Crystal & Symmetry & Theory & Result \\
\hline
FeCoIn & P3m1 & PET-OMat-S (machine-learned potential) & volume of the conventional unit cell (6 atoms) 84.77 Å³ \\
CdTiH$_{3}$F$_{3}$ & Pmmm & PBEsol & volume of the conventional unit cell 120.0 Å³; number of atoms in the cell 8 \\
Cs3TaTe4 & I-43m & PBE & volume of the conventional unit cell 811.7 Å³; number of formula units Z 2 \\
wolframite-type manganese(II) molybdate & P2/c & r²SCAN+U+rVV10 & volume of the conventional unit cell (Z = 2) 135.6 Å³; volume per atom 11.30 Å³ \\
NaSrCaSiO$_{4}$F & Ima2 & r2SCAN & volume of the conventional unit cell 441.4 Å³; number of formula units Z 4; volume per atom 12.26 Å³ \\
PtSeTe & P3m1 & rev-vdW-DF2 & volume of the conventional unit cell (Z = 1) 70.18 Å³ \\
AgMnBr4 & C2/m & r²SCAN+U+rVV10 & volume of the conventional unit cell (12 atoms) 322.6 Å³; volume per atom 26.88 Å³ \\
Li$_{2}$MgC$_{2}$O$_{6}$ & R$\bar{3}$ & r2SCAN & volume of the conventional unit cell (hexagonal axes) 297.2 Å³; number of formula units Z 3 \\
cerium disulfide & Fm$\bar{3}$m & MS-PBEl & volume of the conventional unit cell (12 atoms) 283.2 Å³ \\
Hf$_{3}$Zr$_{2}$TiN$_{6}$ & Cm & MACE-MPA-0 (machine-learned potential) & volume of the conventional unit cell (24 atoms) 277.4 Å³ \\
ScAlN$_{2}$ & C2/m & PBEsol & volume of the conventional unit cell 183.6 Å³; number of formula units Z 4 \\
TaW$_{3}$ & Immm & SevenNet-0 (machine-learned potential) & volume of the conventional unit cell 132.9 Å³; number of formula units Z 2 \\
Fe$_{4}$Ni$_{3}$ & R3m & PBEsol & volume of the conventional unit cell (hexagonal axes) 228.0 Å³; number of formula units Z 3 \\
rhombohedral Ir$_4$TaScLi$_2$ & #166 & PBE & volume of the conventional unit cell (hexagonal axes) 354.4 Å³; number of formula units Z 3 \\
aluminium arsenide & - & GFN1-xTB (tight binding) & volume of the conventional unit cell (8 atoms) 173.7 Å³ \\
NaInPbO$_{4}$ & I$\bar{4}$ & SevenNet-l3i5+D3(BJ) (machine-learned potential) & volume of the conventional unit cell (14 atoms) 266.7 Å³ \\